Calculated properties

r2SCAN gives Sc₄Zn₃Ga (space group No. 166) a plasma energy of 3.62 eV, a square root of the mean-square Fermi velocity of 3.53 ×10⁵ m/s, a figure of merit ρ_0λ of 14.8 ×10⁻¹⁶ Ω m², a lowest Drude plasma frequency of 3.61 eV, a highest plasma frequency ω_p in any direction of 3.65 eV and a ρ_0λ along the best axis of 14.7 ×10⁻¹⁶ Ω m².

r2SCAN predicts that Ca₃Zn₂Ga₉ (space group No. 71) has a formation energy of -0.40 eV atom⁻¹.